First-principles data

PET-OMat-S (machine-learned potential) predicts that CuAgAs2Se2 (space group Pmn21, No. 31) has a unit-cell volume (Z = 2) of 289.2 Å³ and a volume per atom of 24.10 Å³.

HSE06 gives La3Ni2 (space group I4/mmm) a cell volume (10 atoms) of 260.2 Å³.